Computed values

| compound | method | interface energy [J/m²] |
|---|---|---|
| WIr₃ in contact with Si(100) | r2SCAN | -0.08 |
| ScNi₅ in contact with AlN(0001) | r2SCAN | 1.43 |
| Ti₃SiC₂ in contact with 6H-SiC(0001) | r2SCAN | 0.59 |
| ErPt₂ in contact with 4H-SiC(0001) | r2SCAN | 1.25 |
| Al in contact with c-BN(001) | r2SCAN | 1.77 |
| Ta₃Au in contact with AlN(0001) | r2SCAN | 2.10 |
| Y₃Si₅ in contact with AlGaSb₂(110) | r2SCAN | -0.15 |
| RhGe in contact with AlGaAs₂(110) | r2SCAN | 0.87 |